Simulation summary

Formula  Space group  Functional  Result
Au4Pb4BiSb3  P-43m  HSE06 hybrid DFT  unit cell volume 331.2 Å³; number of formula units Z 1; volume per atom 27.60 Å³
CaAuScSe3  P2_1/m  r2SCAN meta-GGA  unit cell volume (Z = 2) 273.7 Å³; volume per atom 22.81 Å³
MgVRh2  P4/mmm  r2SCAN meta-GGA  unit cell volume 56.64 Å³; number of atoms in the cell 4
Hf2Zr2Al3C6  P6_3/mmc  r2SCAN meta-GGA  unit cell volume (Z = 2) 315.6 Å³
Cs3RbCl4  Im-3m  PET-MAD-S 1.6 (machine-learned potential)  unit cell volume 551.7 Å³; number of atoms in the cell 16
ordered Ba0.8Sr0.2O  I4/m  r2SCAN meta-GGA  unit cell volume 409.3 Å³; number of atoms in the cell 20
Zn2TeS  P-4m2  r2SCAN meta-GGA  unit cell volume 95.40 Å³; number of formula units Z 1
Au5Bi2Sb4  P-3m1  r2SCAN+D4  unit cell volume (11 atoms) 268.6 Å³
Ba4ClF7  Pm  PET-MAD-S 1.6 (machine-learned potential)  unit cell volume (Z = 1) 246.7 Å³
AgSbSeS2  Cm  PET-OMat-S (machine-learned potential)  unit cell volume 524.5 Å³; number of atoms in the cell 20
Lu2Te3  R-3m  rev-vdW-DF2  unit cell volume (hexagonal axes, Z = 3) 520.3 Å³
Cu3VSe3Te  R3m  vdW-DF-C09  unit cell volume (hexagonal axes, 24 atoms) 521.1 Å³